DFT results

Compound	Space group	System	Functional	V/N [A^3/atom]
GdTi0.375Sc0.625O3	Pnma, #62	random-alloy phase	r2SCAN+U	12
BaSbAs	Amm2, #38	-	vdW-DF	35
Ac2SI2	R-3m, #166	-	r2SCAN+rVV10	37
In2Se	Pnnm, #58	under 4 GPa	SevenNet-0 (machine-learned potential)	26
Ba4Bi2S	I4/mmm, #139	under 4.5 GPa	SG4	38
NbSeO4	P-1, #2	-	r2SCAN+rVV10	15
SmPdSb2	P4/nmm, #129	-	r2SCAN	24
ZnInGaSe3Te	P1, #1	-1.2% uniaxial strain parallel to [100]	r2SCAN	28
In2Al2N3Sb	C2	-	r2SCAN	16
Cs3Dy2YTe6	C2/m, #12	-	r2SCAN+rVV10	39
Tl2V3Br8	C2/m	-	r2SCAN+U+rVV10	31
Sr4Au4As3P	Imm2	-0.5% biaxial strain in the (001) plane	HSE06	26
VCuZn6	Amm2, #38	-	r2SCAN	14
SbNO	Cc	-	PBEsol	20
Sn2GeSi	I-42d, #122	-	r2SCAN	28
KTlPb2Cl6	R3, #146	biaxial ε∥ = +1%, (10-10) plane	r2SCAN	34
HfZrV2Ge2	I4mm, #107	-	r2SCAN	17
In5P3AsSb	Cm, #8	biaxial ε∥ = +0.75%, (001) plane	r2SCAN	28
Pr9Ga4	I4/m, #87	-	r2SCAN	30
RuPoBr6	P-1, #2	-	r2SCAN+rVV10	30
Li3Ho3ZrS8	R-3m, #166	-	r2SCAN	21
RaZrO3	Pm-3m, #221	-	r2SCAN	15
FePt2Zn	P4/mmm, #123	biaxial ε∥ = +2.4%, (001) plane	r2SCAN	14
CdPSe2S	C2/m, #12	-	HSE06+D3	23
NiPtAuZn	P4/mmm	1 + 1 superlattice	r2SCAN	14
Pb0.743Sn0.257Te	Fm-3m, #225	random-alloy phase	r2SCAN+rVV10	34
Al0.25Ti0.75B2	P6/mmm, #191	random-alloy phase	r2SCAN	8
CoCu6Al7	P2/m, #10	biaxial ε∥ = +1.5%, (001) plane	r2SCAN	13
La2Ir4AgGe3	P-4m2, #115	-	r2SCAN	19
InTiSnCl6	C2, #5	-	r2SCAN+U+rVV10	28
PbHg2Cl6	P-1, #2	-	r2SCAN+rVV10	28
MnRh5	Cmmm	-	PBEsol	13